Computed values

Task: estimate the r2SCAN+rVV10 result for AlKTe2 (space group I4/mcm).
Answer: unit cell volume (Z = 4) 507.2 Å³ and volume per atom 31.70 Å³